compound & space group & method & result \\
\hline
Mg(IO$_3$)(IO$_4$) & Pmn2$_1$, no. 31 & r2SCAN & cell volume 293.4 Å³; number of formula units Z 2; volume per atom 14.67 Å³ \\
Sc$_5$Al$_2$Si & Cmcm, no. 63 & PBE & volume of the conventional unit cell 678.1 Å³; number of formula units Z 4 \\
Cu$_2$Ag$_3$PdSn$_2$ & Pm, no. 6 & r2SCAN & cell volume (8 atoms) 134.1 Å³ \\
ScMnSi & P4/nmm & PBEsol & unit cell volume 93.10 Å³; number of formula units Z 2 \\
Pt5SnSb & P4/mmm & r2SCAN & cell volume V (7 atoms) 123.1 Å³ \\
rocksalt ZrN & Fm$\bar{3}$m, no. 225 & PET-OMat-S (machine-learned potential) & unit cell volume 97.08 Å³; number of formula units Z 4 \\
Ba$_2$MoWO$_8$ & I$\bar{4}$, no. 82 & PBEsol & volume of the unit cell (24 atoms) 393.4 Å³; volume per atom 16.39 Å³ \\
CoWCl$_5$ & C222$_1$, no. 20 & r²SCAN+U+rVV10 & volume of the conventional unit cell (Z = 4) 674.0 Å³ \\
Re$_2$SSe$_3$ & P$\bar{1}$, no. 2 & rVV10 & unit-cell volume 252.4 Å³; number of formula units Z 2 \\
LiHoMgWN$_4$ & Pc, no. 7 & r2SCAN & volume of the unit cell (16 atoms) 216.0 Å³ \\
GdCuAl$_3$ & I4mm, no. 107 & MACE-MPA-0 (machine-learned potential) & unit cell volume (Z = 2) 185.4 Å³; volume per atom 18.54 Å³ \\
U$_4$Co$_4$AlGe & P$\bar{4}$, no. 81 & r2SCAN & cell volume 174.7 Å³; number of atoms in the cell 10; volume per atom 17.47 Å³ \\
InGa2N3 & Cm & PBEsol & unit cell volume (24 atoms) 303.8 Å³; volume per atom 12.66 Å³ \\
MgYPd$_2$ & P4/mmm, no. 123 & PET-OMat-S (machine-learned potential) & unit cell volume (4 atoms) 76.46 Å³; volume per atom 19.12 Å³ \\
Hf$_2$PtS$_4$Te$_2$ & P3m1, no. 156 & rev-vdW-DF2 & unit cell volume (Z = 1) 211.4 Å³ \\
PbMg$_2$SeTe$_2$ & P3m1, no. 156 & r2SCAN & unit cell volume 208.4 Å³; number of atoms in the cell 6 \\
Ca2Ta3O8 & C2/m & LDA & unit cell volume (Z = 2) 331.1 Å³; volume per atom 12.74 Å³ \\
orthorhombic Ta$_3$N$_5$ & - & r²SCAN+rVV10 & unit-cell volume 407.0 Å³; number of formula units Z 4 \\
As & Im$\bar{3}$m, no. 229 & PBE+D3 & unit cell volume 37.37 Å³; number of atoms in the cell 2 \\
Pd$_5$S & C2/m, no. 12 & WC & volume of the unit cell (12 atoms) 174.1 Å³; volume per atom 14.51 Å³ \\
orthorhombic NiGe & Pnma & LDA & unit cell volume 101.3 Å³; number of atoms in the cell 8 \\
Au$_3$Al$_2$GaTe$_6$ & Cm, no. 8 & PET-MAD-S 1.6 (machine-learned potential) & unit cell volume (24 atoms) 737.6 Å³ \\
Rb$_2$MnSe$_3$ & Cmcm, no. 63 & r²SCAN+rVV10 & unit cell volume (24 atoms) 727.0 Å³; volume per atom 30.29 Å³ \\
FO$_2$STl & #11 & PBEsol & cell volume 186.6 Å³; number of atoms in the cell 10 \\
CsHgInF6 & P312 & PET-MAD-S 1.6 (machine-learned potential) & unit cell volume 193.8 Å³; number of atoms in the cell 9; volume per atom 21.53 Å³ \\
AsSeCl & P21/m & r²SCAN+D3(BJ) & cell volume (6 atoms) 147.7 Å³ \\
Sc$_2$RhO$_5$ & C2/c, no. 15 & HSE06 & conventional cell volume (32 atoms) 368.3 Å³ \\
NiHfS$_3$ & R$\bar{3}$m, no. 166 & r²SCAN+rVV10 & conventional cell volume (hexagonal axes) 1184 Å³; number of atoms in the cell 60 \\
Ba$_2$ZnAl & P4/mmm, no. 123 & LAK & unit cell volume (Z = 1) 148.2 Å³ \\
Pt15B16As & Cm & r2SCAN & unit cell volume (64 atoms) 759.7 Å³ \\
Cd$_4$SnS$_5$ & I4/mmm, no. 139 & PBEsol & volume of the conventional unit cell (Z = 2) 407.8 Å³; volume per atom 20.39 Å³ \\
Cs2CaCd2S4 & C2/m & PBEsol & cell volume V 503.7 Å³; number of formula units Z 2 \\